1. Cr2ZrS4 (C2/m): r²SCAN elastic stiffness constant C44 33.8 GPa, elastic stiffness constant C55 52.5 GPa, elastic stiffness constant C66 55.4 GPa, elastic stiffness constant C15 0.3 GPa, elastic stiffness constant C25 1.7 GPa, elastic stiffness constant C35 16.0 GPa
2. face-centered cubic Ag(111)/cubic Pd₁₆S₇(110) junction: r²SCAN+rVV10 separation work 2.26 J m⁻², shortest interatomic distance across the interface 2.59 Å
3. Sc₂Y₂La₂O₉ (Cm), neutral vacant oxygen site (site 6 of 9), 30-atom cell, from the pure elements: r²SCAN defect formation enthalpy ΔH_f 6.53 eV
4. BeZn₃S₄ (R3m): ensemble Monte Carlo (on r²SCAN's valleys corrected by HSE06) percentage fall in electron velocity from its maximum on doubling the field 21 %, maximum electron drift velocity 1.54 10⁷ cm/s, electric field to reach 90% of the maximum electron drift velocity 61 kV/cm, electron mobility parallel to the electric field (Monte Carlo) 410 cm²/(V s), field E_p at the maximum of the electron velocity-field characteristic 85 kV/cm, ensemble-averaged electron energy at a field strength of 100 kV/cm 0.237 eV